ZnScF5 [C2/c] by r2SCAN shifted to the HSE06 gap => refractive index at 589 nm (along c) 1.46, refractive index at 589 nm (perpendicular to the bc plane) 1.50, refractive index at 589 nm (along b) 1.50
KSr2TiCl8 [P2/m] by r2SCAN+U+rVV10 shifted to the HSE06 gap => refractive index at 589 nm (at 28° from c) 1.69, refractive index at 589 nm (at 28° from a) 1.72, refractive index at 589 nm (along b) 1.73